DFT results

Experimentally, the (110) surface of Pt (Fm-3m) has a work function of 5.53 eV (single crystal, (110) face, recommended from several methods). r²SCAN predicts that the (110) surface of Pt (space group Fm-3m) (ending in Pt over Pt) has a work function φ of 5.3 eV.
r²SCAN gives a (001) slab of tetragonal CaNb3In2 (space group P4/mmm) a work function φ of 2.6 eV.
r²SCAN gives a (10-11) slab of rhombohedral Hf8C4N (space group R-3m) (4 Hf termination above C2N) a work function φ of 4.6 eV.
r²SCAN predicts that a (112) slab of orthorhombic Ti5Co (space group Cmcm) (NM calculation) has a work function φ of 3.4 eV.
r²SCAN gives a (10-10) slab of hexagonal Ca2PdAuAs2 (space group P-6m2) (half a layer of Ca termination above AuAs) a work function φ of 2.7 eV.
r²SCAN gives the (001) surface of CrRh2Te4 (space group C2/m) (ending in Rh over Te) a work function φ of 4.2 eV.
r²SCAN predicts that a (201) slab of orthorhombic Sc4C5 (space group Pbam) has a work function φ of 2.9 eV.
r²SCAN gives a (150) slab of orthorhombic LiSrIn4 (space group Cmcm) a work function φ of 3.5 eV.
r²SCAN predicts that a (021) slab of orthorhombic PtSnSe (space group Pca21) (half a layer of Se termination above Pt) has a work function φ of 4.9 eV.
r2SCAN+rVV10 gives a (102) slab of tetragonal Y2Bi3Te (space group P4/nmm) a work function φ of 4.3 eV.
r2SCAN+rVV10 predicts that the (0001) surface of SrZr4Se8 (space group R-3m) (ending in half a plane of Sr over 4 Se) has a work function φ of 2.5 eV.
r²SCAN gives a (011) slab of orthorhombic ScPtBe (space group Cmcm) a work function φ of 3.5 eV.